First-principles data

* amorphous Sn59Zn41 oxide: r2SCAN+rVV10 (remark: a learned potential made the glass) minimum thermal conductivity κ_min at 300 K from the Cahill model 0.98 W/(m·K), high-temperature limit of the Cahill-Pohl minimum thermal conductivity 1.1 W/(m·K), longitudinal acoustic velocity 5.28 km/s, v_T 2.70 km/s
* monoclinic Cs₂Nb₃O₅Cl₇(100) (space group C2/c, no. 15), top layer Cs, then 3 Cl: r2SCAN+rVV10 direction-averaged surface stress (tensile positive) -0.1 N/m